At the PBEsol level, Cs2Te3 (Cmc21) shows a cell volume V (Z = 4) of 849.6 Å³.

According to PBEsol, LaZrN₂ (R3̄m) has a cell volume (hexagonal axes) of 170.8 Å³, a number of atoms in the cell of 12 and a volume per atom of 14.24 Å³.

At the PBEsol level, TiPdZn₂ (F4̄3m) shows a cell volume (16 atoms) of 227.8 Å³.

At the EAM (force field) level, ZrTi₂Pt₉ (P3̄m1) shows a unit cell volume (Z = 1) of 193.0 Å³.

According to r²SCAN+rVV10, Na4HfSe4 (P42/nmc) has a unit cell volume of 482.4 Å³, a number of formula units Z of 2 and a volume per atom of 26.80 Å³.

At the HSE06+D3 level, matlockite-type SrBrF shows a conventional cell volume (Z = 2) of 126.4 Å³ and a volume per atom of 21.07 Å³.

At the EAM (force field) level, WMo₂ (P1̄) shows a cell volume V of 94.69 Å³, a number of atoms in the cell of 6 and a volume per atom of 15.78 Å³.

According to OFR2, LuAuTe₂ (R3̄m) has a cell volume V (hexagonal axes) of 412.5 Å³ and a number of formula units Z of 3.